Simulation summary

## cerium platinum germanide CePtGe in No. 59
r2SCAN results
DOS at the Fermi level (SOC included): 0.83 per eV per atom

## CaScNi2P2 in P-3m1
r2SCAN results
average QTAIM charge of Ca: 1.41 e
average QTAIM charge of Sc: 1.68 e
average QTAIM charge of Ni: -0.37 e
average QTAIM charge of P: -1.18 e